Calculated properties

| crystal | space group | theory | volume of the conventional unit cell [Å³] | number of formula units Z |
|---|---|---|---|---|
| InGa5P6 | Cm | GGA-PBE | 532.7 | 2 |